Calculated properties

Crystal & Space group & Theory & Remark & Magnetic moment [μB per formula unit] \\
\hline
Li$_{2}$CrOF$_{5}$ & Cm & r²SCAN & another spin order may be lower & 1.00 \\
lanthanum silver oxysulfide (LaAgOS) & P4/nmm & r²SCAN & - & 0.00 \\
LiBaVO$_{4}$ & P6$_{3}$ & r2SCAN+rVV10 & - & 0.00 \\
PuAu$_{5}$ & P6/mmm & GGA-PBEsol & another spin order may be lower & 5.78 \\
Ti$_{6}$PtGa$_{5}$ & Immm & r²SCAN & - & 0.00 \\
full-Heusler Co$_{2}$FeAl & - & HSE & - & 5.0 \\
Ti$_{3}$Co$_{2}$Cu$_{2}$ & I4/mmm & r2SCAN+rVV10 & another spin order may be lower & 1.48 \\
millerite (nickel sulphide) & R3m & r²SCAN & - & 0.00 \\
LaMnSbO$_{6}$ & P312 & B3PW91 & other calculations of this phase find no net moment & 3.00 \\
GeAsH$_{4}$Cl$_{3}$ & P1 & r2SCAN+D4 & - & 0.00 \\
PdCs$_{2}$I$_{4}$Cl & Amm2, orthorhombic & r2SCAN+rVV10 & - & 0.00 \\
Ag$_{2}$MgF$_{4}$ & Pbam & GGA-PBE & - & 0.00 \\
Ti8RhCu3 & P4/mmm & r²SCAN & - & 0.00 \\
Ba$_{2}$SrNbO$_{5}$(OH) & P2$_{1}$ & r²SCAN & - & 0.00 \\
Cs$_{2}$LiCu$_{2}$Br$_{6}$ & C2/m & r2SCAN+rVV10 & - & 1.00 \\
YBe$_{2}$F$_{7}$ & C2/m & r²SCAN & - & 0.00 \\
Bi$_{12}$CoO$_{20}$ & I23 & r2SCAN+U & - & 5.00 \\
Ba$_{6}$AgP & P$\bar{3}$1c & r²SCAN & - & 0.00 \\
Nb$_{3}$NdO$_{9}$ & Pna2$_{1}$, orthorhombic & r²SCAN & 4f moments left out & 0.00 \\
wurtzite-stannite Cu$_{2}$HgSiS$_{4}$ & - & r²SCAN & - & 0.00 \\
Lu4PbC2Sb & Pmma & r2SCAN+rVV10 & - & 0.00 \\
Li$_{3}$FeSiO$_{5}$ & Pna2$_{1}$ & r2SCAN+U & - & 0.00 \\
AuCd$_{8}$Zn$_{7}$Sn$_{16}$Sb$_{32}$ & P$\bar{4}$ & r2SCAN+rVV10 & - & 0.00 \\
La$_{2}$ThO$_{4}$Te & P4/mmm & HSE & - & 0.00 \\